DFT results

Formula	Space group	Functional	Remark	Formation enthalpy [eV atom⁻¹]
Bi2Sr2Te5	P-3m1	r²SCAN+rVV10	-	-1.0
HfTi2TaN4	P2/m	r2SCAN	-	-1.7
RuTeSe	P2/m	optB88-vdW	doubtful: it includes the strain energy of another functional's geometry	-0.3
AlHf2SiGe	Imm2	optPBE-vdW	-	-0.5
CdBi4S7	Cm	r²SCAN+rVV10	-	-0.5
NiCuMoTi3	I4/mmm	HSE06	-	-0.1
Cd5S3Te2	Imm2	PBEsol	-	-0.5
InSrRbTe3	Cmcm	r²SCAN+rVV10	-	-1.2